DFT results

According to r²SCAN, Sc3Te2S2 (space group C2/m, #12) has a rms displacement along one axis at 298 K (Sc) of 0.094 Å, a rms displacement along one axis at 298 K (Te) of 0.089 Å and a rms displacement along one axis at 298 K (S) of 0.086 Å. At the r²SCAN level, PbHo2S4 (space group Pnma, #62) shows a rms displacement along one axis at 298 K (Pb) of 0.167 Å, a rms displacement along one axis at 298 K (Ho) of 0.093 Å and a rms displacement along one axis at 298 K (S) of 0.096 Å. At the r²SCAN level, Na3VOS3 (space group Cmc2_1, #36) shows a rms displacement along one axis at 298 K (Na) of 0.158 Å, a rms displacement along one axis at 298 K (V) of 0.107 Å, a rms displacement along one axis at 298 K (O) of 0.124 Å and a rms displacement along one axis at 298 K (S) of 0.136 Å. At the r²SCAN level, BiScTeO6 (space group P-31c, #163) shows a rms displacement along one axis at 298 K (Bi) of 0.082 Å, a rms displacement along one axis at 298 K (Sc) of 0.077 Å, a rms displacement along one axis at 298 K (Te) of 0.061 Å and a rms displacement along one axis at 298 K (O) of 0.087 Å. According to r²SCAN, Ti6O (space group P-31c, #163) has a rms displacement along one axis at 298 K (Ti) of 0.072 Å and a rms displacement along one axis at 298 K (O) of 0.070 Å. At the r²SCAN+rVV10 level, CdAlSbTe (space group R3m, #160) shows a rms displacement along one axis at 298 K (Cd) of 0.146 Å, a rms displacement along one axis at 298 K (Al) of 0.113 Å, a rms displacement along one axis at 298 K (Sb) of 0.108 Å and a rms displacement along one axis at 298 K (Te) of 0.123 Å. At the r²SCAN level, Gd2O2Te (space group I4/mmm, #139) shows a rms displacement along one axis at 298 K (Gd) of 0.075 Å, a rms displacement along one axis at 298 K (O) of 0.081 Å and a rms displacement along one axis at 298 K (Te) of 0.111 Å. At the r²SCAN+U level, MnTa2O6 (space group P42/mnm) shows a rms displacement along one axis at 298 K (Mn) of 0.079 Å, a rms displacement along one axis at 298 K (Ta) of 0.068 Å and a rms displacement along one axis at 298 K (O) of 0.077 Å. According to r²SCAN, Ta3AlC2 (space group P6_3/mmc, #194) has a rms displacement along one axis at 298 K (Ta) of 0.047 Å, a rms displacement along one axis at 298 K (Al) of 0.077 Å and a rms displacement along one axis at 298 K (C) of 0.056 Å. At the r²SCAN level, Ni2TiIn (space group Fm-3m) shows a rms displacement along one axis at 298 K (Ni) of 0.112 Å, a rms displacement along one axis at 298 K (Ti) of 0.078 Å and a rms displacement along one axis at 298 K (In) of 0.091 Å. At the r²SCAN level, BiMgO3 (space group R3, #146) shows a rms displacement along one axis at 298 K (Bi) of 0.073 Å, a rms displacement along one axis at 298 K (Mg) of 0.081 Å and a rms displacement along one axis at 298 K (O) of 0.087 Å. At the r²SCAN level, TiTa(PO4)3 (space group R3c, #161) shows a rms displacement along one axis at 298 K (Ti) of 0.069 Å, a rms displacement along one axis at 298 K (Ta) of 0.063 Å, a rms displacement along one axis at 298 K (P) of 0.073 Å and a rms displacement along one axis at 298 K (O) of 0.120 Å. According to r²SCAN, KBO2 (space group R-3c) has a rms displacement along one axis at 298 K (K) of 0.130 Å, a rms displacement along one axis at 298 K (B) of 0.114 Å and a rms displacement along one axis at 298 K (O) of 0.132 Å. At the r²SCAN level, ordered Mg0.75Cd0.25O (space group Pmmm, #47) shows a rms displacement along one axis at 298 K (Mg) of 0.072 Å, a rms displacement along one axis at 298 K (Cd) of 0.063 Å and a rms displacement along one axis at 298 K (O) of 0.073 Å. At the r²SCAN+U level, NiSn(BO3)2 (space group R-3) shows a rms displacement along one axis at 298 K (Ni) of 0.063 Å, a rms displacement along one axis at 298 K (Sn) of 0.055 Å, a rms displacement along one axis at 298 K (B) of 0.065 Å and a rms displacement along one axis at 298 K (O) of 0.071 Å. At the r²SCAN level, MgScCrS4 (space group Imma, #74) shows a rms displacement along one axis at 298 K (Mg) of 0.097 Å, a rms displacement along one axis at 298 K (Sc) of 0.095 Å, a rms displacement along one axis at 298 K (Cr) of 0.082 Å and a rms displacement along one axis at 298 K (S) of 0.089 Å. According to r²SCAN, SrGaSbO5 (space group C2/c) has a rms displacement along one axis at 298 K (Sr) of 0.101 Å, a rms displacement along one axis at 298 K (Ga) of 0.069 Å, a rms displacement along one axis at 298 K (Sb) of 0.059 Å and a rms displacement along one axis at 298 K (O) of 0.087 Å. At the r²SCAN level, IrPSe (space group Pca2_1, #29) shows a rms displacement along one axis at 298 K (Ir) of 0.047 Å, a rms displacement along one axis at 298 K (P) of 0.055 Å and a rms displacement along one axis at 298 K (Se) of 0.054 Å. At the r²SCAN level, InF2 (space group C2/c, #15) shows a rms displacement along one axis at 298 K (In) of 0.127 Å and a rms displacement along one axis at 298 K (F) of 0.144 Å. At the r²SCAN level, ordered Ga0.25Al0.75N (space group Pmn2_1, #31) shows a rms displacement along one axis at 298 K (Ga) of 0.056 Å, a rms displacement along one axis at 298 K (Al) of 0.056 Å and a rms displacement along one axis at 298 K (N) of 0.059 Å. According to r²SCAN, RuSe2 (space group Pa-3) has a rms displacement along one axis at 298 K (Ru) of 0.052 Å and a rms displacement along one axis at 298 K (Se) of 0.057 Å. At the r²SCAN level, La2RhIn8 (space group P4/mmm, #123) shows a rms displacement along one axis at 298 K (La) of 0.078 Å, a rms displacement along one axis at 298 K (Rh) of 0.083 Å and a rms displacement along one axis at 298 K (In) of 0.107 Å. At the r²SCAN level, fcc Pd shows a rms displacement along one axis at 298 K (Pd) of 0.079 Å. At the r²SCAN level, MnFeCoSi (space group F-43m, #216) shows a rms displacement along one axis at 298 K (Mn) of 0.055 Å, a rms displacement along one axis at 298 K (Fe) of 0.057 Å, a rms displacement along one axis at 298 K (Co) of 0.057 Å and a rms displacement along one axis at 298 K (Si) of 0.062 Å.